Formula & Space group & Functional & Result \\
\hline
SrNpVO6 & P312 & DFT-r2SCAN & electron eff. mass (ab plane) 2.2 m₀; effective electron mass in the c direction 18 m₀ \\
C8H10KNO6S & P-1 & r2SCAN+rVV10 & electron effective mass along a direction 15° from [110] 2.5 m₀; electron effective mass along a direction 16° from [1−10] 6.8 m₀; effective electron mass along c* 37 m₀ \\
thortveitite-type manganese pyroarsenate & - & r2SCAN+U & effective mass of electrons at an angle of 37° to the crystallographic a axis 0.37 m₀; me* at 37° from the ab-plane normal 0.42 m₀; electron effective mass along the b axis 0.45 m₀ \\
Cs2NaRhH6 & P-3m1 & DFT-r2SCAN & electron eff. mass (ab plane) 0.83 m₀; effective electron mass in the c direction 1.3 m₀ \\
strontium yttrium tantalate & C2/m & DFT-r2SCAN & electron effective mass along the b axis 0.50 m₀; electron effective mass along a direction 3° from [001] 0.62 m₀; effective mass of electrons at an angle of 3° to the normal of the (100) plane 4.8 m₀ \\
CaCd4O5 & I4/m & DFT-r2SCAN & electron eff. mass (ab plane) 0.21 m₀; effective electron mass in the c direction 0.24 m₀ \\
C7H10BrNO4S & P-1 & r2SCAN+rVV10 & electron effective mass m* along a direction tilted 12° from the reciprocal axis b* 2.4 m₀; effective mass of electrons at an angle of 8° to the crystallographic a axis 3.1 m₀ \\
lithium thiocyanate & Pnma & DFT-r2SCAN & effective electron mass in the c direction 1.4 m₀; electron effective mass along the b axis 2.0 m₀; me* along a 3.0 m₀ \\
NaLa2BiO6 & P21/c & DFT-r2SCAN & electron effective mass along the b axis 0.84 m₀; effective mass of electrons at an angle of 3° to the crystallographic a axis 1.4 m₀; me* at 3° from the ab-plane normal 1.4 m₀ \\
MgZr2F10 & C2/c & DFT-r2SCAN & effective mass of electrons at an angle of 3° to the crystallographic a axis 2.7 m₀; me* at 3° from the ab-plane normal 7.5 m₀ \\
C12H12N2S2 & P21/c & r2SCAN+rVV10 & electron effective mass along the b axis 1.9 m₀; me* along a 2.3 m₀; effective electron mass along c* 45 m₀ \\
Tm5(BO3)2F9 & C2/c & DFT-r2SCAN & me* along a 0.83 m₀; electron effective mass along the b axis 0.94 m₀; effective electron mass along c* 1.1 m₀ \\
Li5NiOF5 & P4/mmm & r2SCAN+U & electron eff. mass (ab plane) 16 m₀ \\
zirconium pyroarsenate & P21/c & DFT-r2SCAN & me* along a 0.81 m₀; electron effective mass along the b axis 0.92 m₀; effective electron mass along c* 1.8 m₀ \\
RuSbTe & P21 & DFT-r2SCAN & electron effective mass along the b axis 1.4 m₀; electron effective mass along a direction 5° from [10−1] 1.4 m₀; electron effective mass along a direction 5° from [101] 2.9 m₀ \\
Na3Ba3SbAs2 & P-62m & r2SCAN+rVV10 & electron eff. mass (ab plane) 0.87 m₀; effective electron mass in the c direction 0.19 m₀ \\
Sr2LaGa11O20 & Cm & DFT-r2SCAN & electron effective mass along the b axis 0.34 m₀; effective electron mass in the c direction 0.35 m₀; conduction-band effective mass along the bc-plane normal 0.37 m₀ \\
Ti3V5O16 & Cm & r2SCAN+U & electron effective mass along the b axis 1.8 m₀ \\
Cu2MnSiTe4 & I-42m & r2SCAN+rVV10 & electron eff. mass (ab plane) 1.4 m₀; effective electron mass in the c direction 2.3 m₀ \\
BaPt2S3 & P41212 & DFT-r2SCAN & electron eff. mass (ab plane) 1.7 m₀; effective electron mass in the c direction 1.0 m₀ \\
TaHTeSe & R3m & r2SCAN+rVV10 & electron eff. mass (ab plane) 0.54 m₀; effective electron mass in the c direction 0.48 m₀ \\
BF3 & P21/c & r2SCAN+rVV10 & electron effective mass along a direction 6° from [101] 0.63 m₀; electron effective mass along the b axis 0.64 m₀; electron effective mass along a direction 20° from [10−1] 0.70 m₀ \\
Ca2Mo3O8 & P-1 & r2SCAN+U & effective electron mass along a direction 5° from [010] 8.5 m₀; effective mass of electrons at an angle of 23° to the crystallographic a axis 40 m₀ \\
LaAlMoO6 & P312 & DFT-r2SCAN & electron eff. mass (ab plane) 1.3 m₀; effective electron mass in the c direction 1.9 m₀ \\
K2CuCdF6 & P4/mmm & DFT-r2SCAN & electron eff. mass (ab plane) 18 m₀; effective electron mass in the c direction 27 m₀ \\
CaCdSi2O6 & P-1 & DFT-r2SCAN & electron effective mass along a direction 9° from [11−1] 0.46 m₀; electron effective mass along a direction 16° from [101] 0.48 m₀; electron effective mass along a direction 10° from [1−1−1] 0.52 m₀ \\
manganese hexacyanoosmate(II) & P-31m & DFT-r2SCAN & electron eff. mass (ab plane) 1.2 m₀; effective electron mass in the c direction 0.73 m₀ \\
C16H16 & P-4n2 & r2SCAN+rVV10 & electron eff. mass (ab plane) 1.3 m₀; effective electron mass in the c direction 1.2 m₀ \\
Rb2Sc2PaS6 & C2/m & r2SCAN+rVV10 & effective mass of electrons at an angle of 9° to the crystallographic a axis 1.2 m₀; electron effective mass along the b axis 1.6 m₀; me* at 9° from the ab-plane normal 1.9 m₀ \\
C6H4Br2S3 & P21/c & r2SCAN+rVV10 & electron effective mass along a direction 14° from [001] 3.0 m₀; electron effective mass along the b axis 4.4 m₀; effective mass of electrons at an angle of 14° to the normal of the (100) plane 6.8 m₀ \\
CaMnO2 & P4/mmm & r2SCAN+U & electron eff. mass (ab plane) 0.35 m₀; effective electron mass in the c direction 0.34 m₀ \\
chromium(III) sulfide & R-3c & DFT-r2SCAN & electron eff. mass (ab plane) 2.9 m₀; effective electron mass in the c direction 1.1 m₀ \\